DFT results

## Rh4IrPd (space group P4/mmm, No. 123)
r²SCAN results
conventional cell volume (Z = 1): 83.94 Å³

## LaPt2Ag2 (space group Fmmm, No. 69)
HSE06 results
conventional cell volume: 420.3 Å³
number of atoms in the cell: 20

## Heusler Ru2MnSi (space group Fm-3m)
r2SCAN0 results
conventional cell volume: 202.9 Å³
number of formula units Z: 4

## In3AsSb2 (space group P3m1, No. 156)
PET-MAD-S 1.6 (machine-learned potential) results
conventional cell volume (6 atoms): 196.2 Å³